DFT results

## CoPt (Pm-3m)
DFT-LDA results
volume of the unit cell (Z = 1): 25.54 Å³